Crystal & Space group & Method & Result \\
\hline
RuPt2Ni2Si4 & P3m1 & DFT-PBE & cell volume V (Z = 1) 134.6 Å³ \\
Cs2NaNpCl6 & I4/m & r²SCAN+rVV10 & cell volume V (20 atoms) 632.0 Å³ \\
NbWMo & C2/m & DFT-r2SCAN & cell volume V (Z = 4) 197.4 Å³; volume per atom 16.45 Å³ \\
Cs2LiAlH6 & Fm-3m & DFT-HSE06 & cell volume V (40 atoms) 598.7 Å³ \\
Tl2Ga2SbBi3 & Pm & MACE-MPA-0 (machine-learned potential) & cell volume V 244.0 Å³; number of atoms in the cell 8 \\
r-boron nitride & R3m & DFT-r2SCAN & cell volume V (hexagonal axes, 6 atoms) 55.80 Å³; volume per atom 9.300 Å³ \\
ScPoBr & Pmmn & r²SCAN+D3(BJ)-ATM & cell volume V 191.6 Å³; number of atoms in the cell 6 \\
K2AuP & Cmcm & r²SCAN+rVV10 & cell volume V (Z = 4) 434.2 Å³ \\
alpha-copper indium selenide & - & DFT (LDA) & cell volume V 378.2 Å³; number of atoms in the cell 16 \\
silver(I) dicyanamide (AgC2N3) & Pnma & DFT-PBEsol & cell volume V 360.4 Å³; number of formula units Z 4; volume per atom 15.02 Å³ \\
LuYO2(O2) & Cm & DFT-r2SCAN & cell volume V (Z = 2) 150.0 Å³; volume per atom 12.50 Å³ \\
Li4WO4 & I4/mmm & DFT (LDA) & cell volume V 183.0 Å³; number of formula units Z 2 \\